Simulation summary

Fe₇P₆O₂₄ [P1̄] / r2SCAN+U shifted to the HSE06 gap / theoretical onset above band gap 0.07 eV / onset of direct absorption at 10 per μm 3.45 eV / direct absorption at 589 nm 0.00 per μm / efficiency of an ideal solar cell 0.5 μm thick by direct absorption 18.4 %
HgCeRbTe₃ [Cmcm] / r2SCAN+rVV10 shifted to the HSE06 gap / theoretical onset above band gap 0.71 eV / onset of direct absorption at 10 per μm 3.04 eV / direct absorption at 589 nm 0.39 per μm / efficiency of an ideal solar cell 0.5 μm thick by direct absorption 9.8 %
SnScCuTe₃ [P2₁/m] / r2SCAN+rVV10 shifted to the HSE06 gap / theoretical onset above band gap 0.74 eV / onset of direct absorption at 10 per μm 1.94 eV / direct absorption at 589 nm 41 per μm / efficiency of an ideal solar cell 0.5 μm thick by direct absorption 15.3 %
C₁₄H₁₀Br₂Cu₂N₄ [C2/c] / r2SCAN+rVV10 shifted to the HSE06 gap / theoretical onset above band gap 0.00 eV / onset of direct absorption at 10 per μm 1.75 eV / direct absorption at 589 nm 12 per μm / efficiency of an ideal solar cell 0.5 μm thick by direct absorption 25.8 %